Computed values

formula, space group, case, expt., functional, remark, result
AgInSe2O8, C2/m, "neutral Se interstitial, 36-atom cell, from the pure elements", -, DFT-PBEsol, -, formation energy E_f 0.79 eV
Ga1 Rh1 Sr1, #129, -, -, DFT-r2SCAN, -, stiffness matrix element C11 114 GPa; stiffness matrix element C12 40.7 GPa; stiffness matrix element C13 21.5 GPa; stiffness matrix element C33 36.6 GPa; stiffness matrix element C44 25.1 GPa; stiffness matrix element C66 49.1 GPa
Cu2 Fe1 S4 Sn1, #121, -, -, r2SCAN and PBEsol+U, signs depend on the cell's orientation, piezo coefficient d14 1.6 pC/N; piezo coefficient d36 2.1 pC/N
interface between Ta (110) and N-terminated ε-Fe2N-type Ta₂N (0001), -, -, -, r2SCAN+rVV10, -, interfacial work of separation 5.19 J m-2; work of adhesion W_ad (at most 2γ_metal) 5.19 J m-2; θ_c 35 deg; separation between the metal and substrate slabs 1.32 angstrom
Li2 Mg2 O12 S3, #60, "Mg interstitial, optimal growth conditions for forming the defect", -, r2SCAN with HSE06 band edges, further charges may be stable, energy of formation for net charge +2 with the electron chemical potential at the VBM -4.37 eV
Ge1 O4 Sr2, #70, p-type carriers, -, r2SCAN + SOC, -, "Seebeck coefficient (1e+18 cm⁻³ doping, 300 K) 725 μV K⁻¹; Seebeck coefficient (1e+19 cm⁻³ doping, 300 K) 526 μV K⁻¹; Seebeck coefficient (1e+20 cm⁻³ doping, 300 K) 330 μV K⁻¹; Seebeck coefficient (1e+21 cm⁻³ doping, 300 K) 140 μV K⁻¹"
CaMg4Zn2, Cmmm, -, -, DFT-r2SCAN, -, average partial charge on calcium by Bader partitioning 1.38 e; average partial charge on magnesium by Bader partitioning 0.75 e; average partial charge on zinc by Bader partitioning -2.19 e
Co4 In3 Ni3, #156, lattice fixed to that of Co₄Pd₃Ni₃, -, DFT-HSE06, -, magnetization M 0.98 μ_B/atom
BaMgCuAs2, I-4m2, -, -, DFT-r2SCAN, -, unscreened free-electron (Drude) plasma energy 3.25 eV; lowest plasmon energy 12.67 eV; absorptance averaged over the solar spectrum in the opaque limit 63 %; visible light transmittance of a 10 nm film 56 %; width of the energy range where the principal components of Re ε differ in sign 0.00 eV; mean imaginary part of the interband dielectric function from 800 to 2500 nm 8.0
Ta2 Te3, #12, -, -, PBEsol + SOC, -, superconducting gap Δ 0.048 meV; London penetration depth λ_L 140 nm; coherence length ξ 780 nm; electronic heat capacity coefficient renormalised by electron-phonon coupling 6.9 mJ/(K² mol of formula units); spin-summed density of states at the Fermi energy 0.41 per eV per atom; ω_p 1.7 eV
monoclinic GaTe, -, -, Debye temperature 158 K (monoclinic), r2SCAN+rVV10, -, longitudinal velocity of sound 2.85 km/s; transverse sound speed c_T 1.66 km/s; Debye temperature (Θ_D) 166 K
N4 Pd1 Zr6, #63, -, -, DFT-r2SCAN, -, Pd 4d contribution to N(E_F) in states per eV per Pd atom 0.23; Zr 4d contribution to N(E_F) in states per eV per Zr atom 0.51; N 2p contribution to N(E_F) in states per eV per N atom 0.091